Calculated properties

Y4SbTe3S (Cm) by DFT (r2SCAN) -> ⟨d⟩ from the Y site to its 6 NNs 3.024 Å
Y4SnGeSe2 (P2/m) by DFT (r2SCAN) -> ⟨d⟩ from the Y site to its 6 NNs 2.972 Å